Computed values

At the r²SCAN level, Pt3LaAs in I4mm shows a volume of the conventional unit cell of 192.6 Å³ and a number of atoms in the cell of 10.
At the r2SCAN+D3(BJ)-ATM level, GaAuSTe in I2_12_12_1 shows a volume of the conventional unit cell (Z = 4) of 401.4 Å³.
At the GGA-PBE level, RbCsF2 in R-3m shows a volume of the conventional unit cell (hexagonal axes) of 312.8 Å³ and a number of formula units Z of 3.
According to r²SCAN, PtTi in P4/mmm has a volume of the conventional unit cell (Z = 1) of 30.52 Å³.
At the r²SCAN level, TaAlCa2O6 in R-3 shows a volume of the conventional unit cell (hexagonal axes, 30 atoms) of 333.3 Å³.
According to GGA-PBE, Ru2TaTi in P4/mmm has a volume of the conventional unit cell (4 atoms) of 61.06 Å³ and a volume per atom of 15.27 Å³.
At the GGA-PBEsol level, PbTi2C MAX phase shows a volume of the conventional unit cell (Z = 2) of 121.7 Å³.
According to r2SCAN+rVV10, AgTe2 in P-3m1 has a volume of the conventional unit cell of 78.66 Å³ and a number of atoms in the cell of 3.
According to r²SCAN, AgCuAl2Te4 in I-42m has a volume of the conventional unit cell (Z = 2) of 463.4 Å³ and a volume per atom of 28.96 Å³.
According to LDA, LaLuN2 in P4/mmm has a volume of the conventional unit cell of 61.43 Å³ and a number of formula units Z of 1.
According to HSE, Mo2Ti5 in I4/mmm has a volume of the conventional unit cell of 233.6 Å³ and a number of atoms in the cell of 14.
According to r²SCAN, Zr2CuO5 in P2_1 has a volume of the conventional unit cell of 917.6 Å³, a number of formula units Z of 10 and a volume per atom of 11.47 Å³.